r²SCAN predicts that ruthenium replacing copper (Ru$_\text{Cu}$) in distrontium copper trioxide (Sr$_2$CuO$_3$) (Immm) (on 1 of 5 sublattice sites) (remark: doubtful: two programs disagree under PBEsol) has a DOS near E$_F$ (about ±0.4 eV) of 0.166 states/eV per atom, a spin polarization around the Fermi energy of -45.50 %, a M$_{tot}$ per cell of 3.973 μ_B and a largest local magnetic moment (spin contribution) of 1.783 μ_B.
GGA-PBEsol gives Ir2Sb5O12 (C2/m) (on the lattice of Ir2Bi5O12) a DOS near E$_F$ (about ±0.4 eV) of 0.289 states/eV per atom.
r2SCAN-L gives Hf$_2$YC$_3$ (P$\bar{3}$m1) a DOS near E$_F$ (about ±0.4 eV) of 0.341 states/eV per atom.
GGA-PBEsol gives SnCd$_2$Se$_2$Te (C2/m) (remark: doubtful: it relaxed to a cell whose proportions differ from the given one's by over 8%) a DOS near E$_F$ (about ±0.4 eV) of 0.183 states/eV per atom and a highest Gamma-point phonon wavenumber of the calculated cell of 151.9 cm^-1.
WC gives Ta2NbN3 (P-62c) a DOS near E$_F$ (about ±0.4 eV) of 0.122 states/eV per atom.
WC predicts that cobalt replacing rhodium (Co$_\text{Rh}$) (12-fold site) in Rh$_9$Sc$_2$La (C2/m) (on 1 of 27 sublattice sites) has a DOS near E$_F$ (about ±0.4 eV) of 1.024 states/eV per atom, a spin polarization around the Fermi energy of -5.93 %, a M$_{tot}$ per cell of 1.73 μ_B and a largest local magnetic moment (spin contribution) of 1.319 μ_B.
r²SCAN predicts that gallium replacing silicon (Ga$_\text{Si}$) (3-fold site) in Cu$_4$Hf$_3$Si$_4$ (C2/m) (on 1 of 12 sublattice sites) has a DOS near E$_F$ (about ±0.4 eV) of 0.357 states/eV per atom.
GGA-PBEsol gives Co$_4$Zr$_3$Si$_4$ (Immm) ((001)-plane biaxial strain: -1.6%) a DOS near E$_F$ (about ±0.4 eV) of 0.673 states/eV per atom, a ΔE vs. the undeformed cell of 8.843 meV/atom and an average of the two in-plane principal stresses (tension taken as positive) of -6.620 GPa.
AM05 gives ordered Al$_{0.75}$In$_{0.25}$Se (Pm$\bar{3}$m) a DOS near E$_F$ (about ±0.4 eV) of 0.439 states/eV per atom, a highest Gamma-point phonon wavenumber of the calculated cell of 184.1 cm^-1 and a ΔE$_{mix}$ vs. Fm$\bar{3}$m InSe and Fm$\bar{3}$m AlSe of 43.75 meV/atom.
TM predicts that Al$_2$GaFe$_5$ (P4$_2$/mmc) has a DOS near E$_F$ (about ±0.4 eV) of 0.947 states/eV per atom, a spin polarization around the Fermi energy of -32.39 % and a largest local magnetic moment (spin contribution) of 2.169 μ_B.
HSE gives Cu$_4$Y$_3$Ge$_4$ (Immm) (under uniaxial strain of +3% in the [001] direction, other dimensions fixed) (remark: doubtful: the average over energy may be far from the value at the Fermi level itself, and can even change the other way) a DOS near E$_F$ (about ±0.4 eV) of 0.174 states/eV per atom.
SOGGA predicts that Sn substituting for Zn in MgRhZn (I4mm) (1 in 9) has a DOS near E$_F$ (about ±0.4 eV) of 0.312 states/eV per atom.
r²SCAN predicts that RhNi$_3$Y$_2$B$_4$C$_2$ (C222) has a DOS near E$_F$ (about ±0.4 eV) of 0.280 states/eV per atom.
HSE predicts that a neutral In vacancy (site 1 of 2) in ZrIn3 (I4/mmm) (36-atom cell) has a DOS near E$_F$ (about ±0.4 eV) of 0.382 states/eV per atom.
LDA gives Ti4Cu3Al (P4mm) a DOS near E$_F$ (about ±0.4 eV) of 0.601 states/eV per atom.
r2SCAN-L gives Zn substituting for Mg in MgGa2 (I4/mmm) (1 in 9) a DOS near E$_F$ (about ±0.4 eV) of 0.383 states/eV per atom.
r²SCAN gives SnNi$_4$Ag (F$\bar{4}$3m) a DOS near E$_F$ (about ±0.4 eV) of 1.042 states/eV per atom.
rSCAN predicts that Ta3Pd2 (I4/mmm) has a DOS near E$_F$ (about ±0.4 eV) of 0.690 states/eV per atom.
optPBE-vdW predicts that SnTiS2Te2 (Imm2) has a DOS near E$_F$ (about ±0.4 eV) of 0.371 states/eV per atom.
GGA-PBEsol gives MnCoNi2 (Pmmm) (+1.5% biaxial strain in the (001) plane) a DOS near E$_F$ (about ±0.4 eV) of 1.280 states/eV per atom, a largest local magnetic moment (spin contribution) of 2.924 μ_B, a ΔE vs. the undeformed cell of 6.197 meV/atom and an average of the two in-plane principal stresses (tension taken as positive) of 6.161 GPa.
PBEsol+SOC gives TaMn2In (P4/mmm) (spins ferromagnetic) a DOS near E$_F$ (about ±0.4 eV) of 0.945 states/eV per atom, a largest local magnetic moment (spin contribution) of 1.593 μ_B and a largest single-atom μ$_{orb}$ (magnitude) of 0.030 μ_B.
HSE predicts that Pt$_3$HfY$_2$Si$_4$ (P$\bar{4}$m2) has a DOS near E$_F$ (about ±0.4 eV) of 0.253 states/eV per atom.
GGA-PBEsol predicts that Ti substituting for Yb in YbVO4 (I41/amd) (1 in 6) (remark: 4f moments left out) has a DOS near E$_F$ (about ±0.4 eV) of 0.101 states/eV per atom, a spin polarization around the Fermi energy of 37.33 %, a M$_{tot}$ per cell of 0.963 μ_B and a largest local magnetic moment (spin contribution) of 0.610 μ_B.
HSE predicts that copper replacing silver (Cu$_\text{Ag}$) (next to 8 Ag and 4 Zn) in ZnAg$_4$ (C2/m) (on 1 of 28 sublattice sites) has a DOS near E$_F$ (about ±0.4 eV) of 0.232 states/eV per atom.
r²SCAN predicts that GeSi10C5 (P3m1) (at 12 GPa) has a DOS near E$_F$ (about ±0.4 eV) of 0.228 states/eV per atom.
BEEF-vdW gives palladium replacing platinum (Pd$_\text{Pt}$) in NiPtSr$_6$ (P$\bar{3}$1c) (on 1 of 4 sublattice sites) a DOS near E$_F$ (about ±0.4 eV) of 0.689 states/eV per atom.
N12-SX predicts that a neutral vacancy on the strontium sublattice (V$_\text{Sr}$) in AlPt$_2$TiSr (I$\bar{4}$m2) (supercell of 25 atoms) has a DOS near E$_F$ (about ±0.4 eV) of 0.629 states/eV per atom.
LDA gives Ta2AlC (Cmcm) a DOS near E$_F$ (about ±0.4 eV) of 0.339 states/eV per atom.
r2SCAN+SOC gives aluminum replacing silicon (Al$_\text{Si}$) in dipalladium silicide (Pd$_2$Si) (Fm$\bar{3}$m) (on 1 of 8 sublattice sites) a DOS near E$_F$ (about ±0.4 eV) of 0.412 states/eV per atom.
GGA-PBEsol predicts that Ta4CdRh11 (Amm2) (close pair) has a DOS near E$_F$ (about ±0.4 eV) of 0.555 states/eV per atom.
r²SCAN gives Pt$_{10}$NbTi (C2/m) a DOS near E$_F$ (about ±0.4 eV) of 0.772 states/eV per atom.
LDA predicts that Al substituting for Pb in PbTe3 (P4/nmm) (1 in 8) has a DOS near E$_F$ (about ±0.4 eV) of 0.453 states/eV per atom.